Calculated properties

crystal  symmetry  method  result
LaCaTe2  R-3m  r2SCAN+rVV10  mean Bader basin volume (Ca) 14.7 Å³; mean Bader basin volume (La) 24.9 Å³; mean Bader basin volume (Te) 45.5 Å³
Zn2Sr6Ba  C2/m  r²SCAN  mean Bader basin volume (Ba) 41.5 Å³; mean Bader basin volume (Sr) 40.3 Å³; mean Bader basin volume (Zn) 59.7 Å³
MoTi4Sr5O15  Cmmm  r2SCAN+U  mean Bader basin volume (Sr) 15.7 Å³; mean Bader basin volume (Ti) 6.6 Å³; mean Bader basin volume (Mo) 9.8 Å³; mean Bader basin volume (O) 12.6 Å³
CuCeOS  P4/nmm  r²SCAN  mean Bader basin volume (Ce) 18.2 Å³; mean Bader basin volume (Cu) 12.6 Å³; mean Bader basin volume (O) 12.4 Å³; mean Bader basin volume (S) 22.5 Å³
Au5Cs7O2  Immm  r²SCAN  mean Bader basin volume (Cs) 36.5 Å³; mean Bader basin volume (Au) 42.9 Å³; mean Bader basin volume (O) 16.0 Å³
In5ZnMg8  I-4  r²SCAN  mean Bader basin volume (Mg) 8.8 Å³; mean Bader basin volume (Zn) 43.6 Å³; mean Bader basin volume (In) 41.9 Å³
PtCo5  Cmmm  r²SCAN  mean Bader basin volume (Co) 10.6 Å³; mean Bader basin volume (Pt) 17.2 Å³
CaTi2Pd9  P4/mmm  r²SCAN  mean Bader basin volume (Ca) 11.3 Å³; mean Bader basin volume (Ti) 9.6 Å³; mean Bader basin volume (Pd) 17.3 Å³